DFT results

Formula & Symmetry & Case & Functional & Linear specific heat coefficient γ [mJ/(mol K²)] & measured \\
\hline
Ti3NiS6 & R-3 & +0.8% biaxial strain in the (0001) plane & PBEsol+DMFT & 12.29 & unstrained Ni0.3333TiS2 (alloy): Sommerfeld coefficient 10 mJ/(mol K²) \\
CuNiRu & P3m1 & - & PBEsol+DMFT & 11.685 & - \\
CoIrZr & Imma & -1.5% (010) biaxial strain & PBEsol+DMFT & 10.791 & - \\
VTa$_5$ & Cmmm & - & PBEsol+DMFT & 23.028 & - \\
NiPd$_2$Co & R3m & - & PBEsol+DMFT & 93.72 & - \\
Ir$_5$Cr(0 1 0) surface & Cmmm & 5.7 Å thick & PBEsol+DMFT & 21.924 & - \\
ZrNi2Ge & P63/mmc & +1.6% biaxial strain in the (0001) plane & PBEsol+DMFT & 9.228 & - \\
AgCo$_3$Ru & R3m & - & PBEsol+DMFT & 69.70 & - \\